First-principles data

compound; space group; case; functional; result
C12H16CuN4O4; P21/c; -; r2SCAN+rVV10; "pressure derivative of the band gap -30.7 meV/GPa; calculated band gap volume deformation potential 0.53 eV; calculated hydrostatic deformation potential of the lowest direct gap (dE/d ln V) 0.54 eV; bulk modulus (K) 17.3 GPa"
K2Mg(SeO4)2·6H2O; P21/c; -; HSE06; calculated band-gap energy 6.25 eV
Mg2GaAl3O8; R3m; +1.2% biaxial strain in the (10-10) plane; HSE06; "unit-cell parameter c 14.32 Å; ρ_calc 4.000 g/cm^3; mean NN distance 1.892 Å; shortest Mg nearest-neighbour distance 1.925 Å; largest Mg–ligand distance in the first coordination shell 2.057 Å; lattice strain perpendicular to the (10-10) planes -0.769 %"
CdNa2O8S2; C2/c; holes; HSE06 with spin–orbit coupling; "thermoelectric power (TEP) at 600 K with doping of 1e+18 per cubic centimetre 755 uV/K; thermoelectric power (TEP) at 600 K with doping of 1e+19 per cubic centimetre 557 uV/K; thermoelectric power (TEP) at 600 K with doping of 1e+20 per cubic centimetre 358 uV/K; thermoelectric power (TEP) at 600 K with doping of 1e+21 per cubic centimetre 161 uV/K"
IrBe2; Cmcm; -; r2SCAN; g(E_F) 0.18 per eV per atom
Br4SeZn; I-4; -; r2SCAN; volume per atom 30.4 Å^3/atom
Fr2AgGaF6; Fm-3m; +1.5% biaxial strain in the (111) plane, other dimensions held; HSE06; frequency of the lowest Γ-point optical mode (negative values denote imaginary frequencies) 50.09 1/cm
Ta6Ga5; P63/mmc; neutral Ga interstitial, 44-atom cell; PBEsol; N(E) within ~0.4 eV of E_F 0.384 states/eV per atom